DFT results

At the mBEEF level, SrBi2HfO6 in R3, #146 shows a cell volume (hexagonal axes) of 482.1 Å³ and a number of formula units Z of 3.
According to r2SCAN+D3(BJ), C10H6As4O4 in Fmmm, #69 (remark: doubtful) has a unit cell volume (Z = 4) of 1414 Å³ and a volume per atom of 14.73 Å³.
At the PET-OMat-S (machine-learned potential) level, SrEu2Bi2 in P-3m1 shows a cell volume (Z = 1) of 197.1 Å³.
According to r2SCAN meta-GGA, TbRe2 in P6_3/mmc, #194 has a volume of the unit cell of 223.2 Å³ and a number of atoms in the cell of 12.
According to r2SCAN meta-GGA, Sm3BeAlO7 in P6_3, #173 has a unit cell volume of 304.6 Å³ and a number of atoms in the cell of 24.
At the RPBE level, AgAu2In in F-43m shows a unit cell volume (Z = 4) of 316.2 Å³.
At the MACE-MPA-0 (machine-learned potential) level, SnGe2SiO8 in Cmmm shows a cell volume of 238.7 Å³, a number of formula units Z of 2 and a volume per atom of 9.944 Å³.
According to PET-OMAD-S (machine-learned potential), InGaBAlP4 in Pm, #6 has a unit cell volume of 152.2 Å³, a number of formula units Z of 1 and a volume per atom of 19.02 Å³.
According to r2SCAN meta-GGA, ordered ScAs0.25P0.75 in Cmmm, #65 has a volume of the unit cell of 307.7 Å³ and a number of atoms in the cell of 16.
At the LDA+U level, HfZr2TiO8 in Pmm2, #25 shows a unit-cell volume of 125.3 Å³ and a number of atoms in the cell of 12.
At the PET-OMAD-S+D3(BJ) (machine-learned potential) level, Sn2Ge2S7Se in P3m1, #156 shows a volume of the unit cell (12 atoms) of 238.1 Å³.
At the DFT (PBEsol) level, Cd2SnPbAs2Sb2 in P1, #1 shows a cell volume V (Z = 1) of 251.9 Å³.
At the r2SCAN meta-GGA level, NaMgAlF6 in R3, #146 shows a cell volume V (hexagonal axes, Z = 3) of 310.0 Å³.
According to r2SCAN+rVV10, beta-tin monosulfide has a cell volume of 190.9 Å³ and a number of atoms in the cell of 8.
At the DFT-LDA level, NbTa in Pm-3m, #221 shows a volume of the conventional unit cell of 34.76 Å³ and a number of formula units Z of 1.
At the DFT (PBEsol) level, CaRhP in I4_1md, #109 shows a conventional cell volume of 224.0 Å³ and a number of formula units Z of 4.